Calculated properties

HgTl₄P₄Te (space group R3m, No. 160); DFT (LDA); Voigt–Reuss–Hill shear modulus: 21.61 GPa; polycrystalline Young's modulus (Hill): 57.26 GPa; elastic constant C11: 87.92 GPa; elastic constant C12: 38.57 GPa; elastic constant C13: 34.95 GPa; elastic constant C33: 96.98 GPa